Calculated properties

r2SCAN predicts that BaNiIn4 [Cmcm] has a ΔE_hull of 65 meV/atom, a cohesive energy (E_coh) of 3.10 eV per atom, a density of states at the Fermi level of 0.37 per eV per atom, an unrenormalised electronic heat capacity coefficient of 5.22 mJ/(mol K²) and a mass density of 7.28 g/cm3.

r2SCAN gives Ir2PdSn4 [R-3m] a ΔE_hull of 33 meV/atom, a cohesive energy (E_coh) of 4.80 eV per atom, a density of states at the Fermi level of 0.40 per eV per atom, an unrenormalised electronic heat capacity coefficient of 6.51 mJ/(mol K²), a mass density of 11.13 g/cm3 and a formation enthalpy with spin-orbit coupling of -0.302 eV per atom.

r2SCAN predicts that Sr2Ni4InAs3 [P-4m2] has a ΔE_hull of 98 meV/atom, a cohesive energy (E_coh) of 3.92 eV per atom, a density of states at the Fermi level of 0.66 per eV per atom, an unrenormalised electronic heat capacity coefficient of 15.7 mJ/(mol K²) and a mass density of 6.97 g/cm3.

r2SCAN gives AlB2 [P6/mmm] a ΔE_hull of 18 meV/atom, a cohesive energy (E_coh) of 5.37 eV per atom, a density of states at the Fermi level of 0.12 per eV per atom, an unrenormalised electronic heat capacity coefficient of 0.81 mJ/(mol K²) and a mass density of 3.18 g/cm3. Experimentally, it has a density of 3.19 g/cm³ (298 K).

r2SCAN gives Pd6In2B [P4/mmm] a ΔE_hull of 61 meV/atom, a cohesive energy (E_coh) of 4.42 eV per atom, a density of states at the Fermi level of 0.38 per eV per atom, an unrenormalised electronic heat capacity coefficient of 8.01 mJ/(mol K²) and a mass density of 10.61 g/cm3.

r2SCAN predicts that HfRhAl [Pnma] has a ΔE_hull of 0.0 meV/atom, a cohesive energy (E_coh) of 6.04 eV per atom, a density of states at the Fermi level of 0.47 per eV per atom, an unrenormalised electronic heat capacity coefficient of 3.30 mJ/(mol K²), a mass density of 10.14 g/cm3 and a formation enthalpy with spin-orbit coupling of -0.914 eV per atom.

r2SCAN+U predicts that ZnNiCrO4 [Imma] has a ΔE_hull of 10 meV/atom, a density of states at the Fermi level of 0.45 per eV per atom, an unrenormalised electronic heat capacity coefficient of 7.42 mJ/(mol K²) and a mass density of 5.62 g/cm3.

r2SCAN predicts that Ir6Zn5Ge [Cmmm] has a ΔE_hull of 8 meV/atom, a cohesive energy (E_coh) of 4.75 eV per atom, a density of states at the Fermi level of 0.30 per eV per atom, an unrenormalised electronic heat capacity coefficient of 8.5 mJ/(mol K²), a mass density of 15.83 g/cm3 and a formation enthalpy with spin-orbit coupling of -0.227 eV per atom.

r2SCAN predicts that Ca2Pt3Al [R-3m] has a ΔE_hull of 0.0 meV/atom, a cohesive energy (E_coh) of 5.25 eV per atom, a density of states at the Fermi level of 0.38 per eV per atom, an unrenormalised electronic heat capacity coefficient of 5.34 mJ/(mol K²), a mass density of 10.37 g/cm3 and a formation enthalpy with spin-orbit coupling of -1.084 eV per atom.

r2SCAN gives Sr3Zn2In2Ge4 [P-3m1] a ΔE_hull of 3 meV/atom, a cohesive energy (E_coh) of 3.13 eV per atom, a density of states at the Fermi level of 0.05 per eV per atom, an unrenormalised electronic heat capacity coefficient of 1.3 mJ/(mol K²) and a mass density of 5.42 g/cm3.

r2SCAN predicts that ScZnGaSn [Pmmm] has a ΔE_hull of 76 meV/atom, a cohesive energy (E_coh) of 3.29 eV per atom, a density of states at the Fermi level of 0.42 per eV per atom, an unrenormalised electronic heat capacity coefficient of 3.96 mJ/(mol K²), a mass density of 6.62 g/cm3 and a formation enthalpy with spin-orbit coupling of -0.386 eV per atom.

r2SCAN predicts that Y5RhPd4 [P4/mmm] has a ΔE_hull of 25 meV/atom, a cohesive energy (E_coh) of 5.13 eV per atom, a density of states at the Fermi level of 0.57 per eV per atom, an unrenormalised electronic heat capacity coefficient of 13.5 mJ/(mol K²) and a mass density of 7.65 g/cm3.

r2SCAN gives Ni2CoSe4 [Cm] a ΔE_hull of 56 meV/atom, a cohesive energy (E_coh) of 3.77 eV per atom, a density of states at the Fermi level of 0.43 per eV per atom, an unrenormalised electronic heat capacity coefficient of 7.14 mJ/(mol K²) and a mass density of 6.95 g/cm3.

r2SCAN predicts that Ca2Ru2Al [Immm] has a ΔE_hull of 89 meV/atom, a cohesive energy (E_coh) of 4.27 eV per atom, a density of states at the Fermi level of 0.42 per eV per atom, an unrenormalised electronic heat capacity coefficient of 4.95 mJ/(mol K²) and a mass density of 4.92 g/cm3.

r2SCAN gives Hf2Ni6Pt [C2/m] a ΔE_hull of 81 meV/atom, a cohesive energy (E_coh) of 5.63 eV per atom, a density of states at the Fermi level of 0.75 per eV per atom, an unrenormalised electronic heat capacity coefficient of 15.93 mJ/(mol K²), a mass density of 12.67 g/cm3 and a formation enthalpy with spin-orbit coupling of -0.484 eV per atom.

r2SCAN gives KCuMnS3 [P2_1/m] a ΔE_hull of 15 meV/atom, a cohesive energy (E_coh) of 3.68 eV per atom, a density of states at the Fermi level of 0.28 per eV per atom, an unrenormalised electronic heat capacity coefficient of 3.96 mJ/(mol K²) and a mass density of 3.46 g/cm3.